Computed values

- Sr₂PbO₄ (strontium orthoplumbate) [No. 55]: r²SCAN rms displacement along one axis at 298 K (Sr) 0.080 Å, rms displacement along one axis at 298 K (Pb) 0.068 Å, rms displacement along one axis at 298 K (O) 0.086 Å
- AgMgInSe₃ [No. 20]: HSE theoretical band gap 1.7 eV
- NbHfS₄ [No. 187]: DFT-LDA bulk modulus 59 GPa
- Rb₃CrO₈ [No. 121]: HSE net moment 0.1 μB/atom
- KFePt3O8 [Cm]: r2SCAN shifted to the HSE06 gap refractive index at long wavelengths 2.47, electronic permittivity 6.10, refractive index at 589 nm 2.62, birefringence at long wavelengths 0.206, birefringence at 589 nm 0.229, Abbe number 11
- WRu₃Al₂ [No. 123], (100) in-plane biaxial strain of +2%: r²SCAN (remark: without LO-TO splitting) top optical phonon 336 cm-1
- Nb5Mo [Cmmm]: r²SCAN (remark: metallic, and in good metals electrons carry most of the heat) bulk over shear modulus 8.71, longitudinal sound speed 4.94 km/s, transverse sound speed 1.56 km/s, mean sound speed 1.78 km/s, Debye temperature 203 K, minimum lattice thermal conductivity 0.66 W/(m K)
- C₃₂H₂₈F₆N₈O₄Zn [No. 2], sulfur at the fluorine position (S_F), atomic position 2i: 0.5, 1.0, 0.66: r2SCAN+rVV10 with HSE06 band edges zero phonon line (electron capture at charge 0) 3.06 eV, relaxation energy (electron capture at charge 0) 0.75 eV, mean phonon energy (electron capture at charge 0) 75 meV, emission peak if radiative (electron capture at charge 0) 2.31 eV, emission width at 300 K (electron capture at charge 0) 0.59 eV
- CuGa2AsSe2 [I-4m2], holes: HSE06+SOC highest power factor over relaxation time (300 K) 8.8 ×10¹⁰ W/(m K² s), highest power factor over relaxation time (600 K) 29 ×10¹⁰ W/(m K² s), highest power factor over relaxation time (900 K) 53 ×10¹⁰ W/(m K² s)
- SmCu4Ag [F-43m], neutral Cu vacancy: r²SCAN (remark: 4f moments left out) change of the net moment by a vacancy 0.00 μB
- Ni₃N (nickel nitride) [No. 182]: r2SCAN with the coupling to phonons Sommerfeld coefficient γ in r2SCAN, with any correction for spin-orbit coupling 7.23 mJ/(mol K²)
- Sr2YCu2GaO7 [Ima2], (310) surface, ending in Cu over SrO2: r²SCAN work function 4.6 eV